| compound | space group | functional | result |
|---|---|---|---|
| SrLa2Te4 | I-42d | r2SCAN+rVV10 | elastic modulus c11 97.2 GPa; elastic modulus c12 23.4 GPa; elastic modulus c13 24.4 GPa; elastic modulus c33 95.8 GPa; elastic modulus c44 23.0 GPa; elastic modulus c66 21.2 GPa |
| PtSrAs2 | Cmcm, no. 63 | r2SCAN | elastic modulus c44 23.4 GPa; elastic modulus c55 27.4 GPa; elastic modulus c66 37.6 GPa |
| TaCu2KSe4 | Ama2, no. 40 | r2SCAN+rVV10 | elastic modulus c44 9.7 GPa; elastic modulus c55 9.5 GPa; elastic modulus c66 7.5 GPa |
| ordered NiGa0.25Al0.75 | R3, no. 146 | r2SCAN | elastic modulus c15 0.0 GPa |
| La2Au3Ga4Al | P-4m2 | r2SCAN | elastic modulus c11 159 GPa; elastic modulus c12 47.4 GPa; elastic modulus c13 83.5 GPa; elastic modulus c33 139 GPa; elastic modulus c66 33.4 GPa |
| PdRhSr6 | C2/m, no. 12 | r2SCAN+rVV10 | elastic modulus c44 9.2 GPa; elastic modulus c55 15.1 GPa; elastic modulus c66 9.3 GPa; elastic modulus c15 -4.2 GPa; elastic modulus c25 1.0 GPa; elastic modulus c35 -2.0 GPa |
| Cr2HgO7 | P32, no. 145 | r2SCAN+rVV10 | elastic modulus c15 0.0 GPa |
| Cu2CdGeTe3Se | Cm | r2SCAN+rVV10 | elastic modulus c11 94.1 GPa; elastic modulus c12 30.1 GPa; elastic modulus c13 48.0 GPa; elastic modulus c22 96.1 GPa; elastic modulus c23 47.2 GPa; elastic modulus c33 73.0 GPa |